DFT results

According to vdW-DF3-opt2, La2Zr2O7 pyrochlore has a volume of the conventional unit cell (Z = 8) of 1257 Å³. At the optB88-vdW level, UAg2Si2 in I4/mmm, No. 139 shows a unit cell volume (Z = 2) of 185.8 Å³. According to rev-vdW-DF2, GeSb2Se2Te2 in R3m, No. 160 has a unit cell volume (hexagonal axes) of 594.0 Å³ and a number of atoms in the cell of 21. According to optB86b-vdW, Ba8O7 in R-3m, No. 166 has a unit cell volume (hexagonal axes, 45 atoms) of 1039 Å³ and a volume per atom of 23.09 Å³. At the r²SCAN level, YbFeB4 in Pbam, No. 55 shows a unit cell volume (24 atoms) of 220.1 Å³. According to LDA, 6R-CaSi2 in R-3m has a unit cell volume (hexagonal axes, Z = 6) of 373.2 Å³ and a volume per atom of 20.73 Å³. At the r2SCAN+rVV10 level, PbNpBr6 in C2/m, No. 12 shows a cell volume (Z = 2) of 567.5 Å³. According to r²SCAN, MgTi2N3 in C2/m, No. 12 has a unit-cell volume of 230.2 Å³ and a number of formula units Z of 4.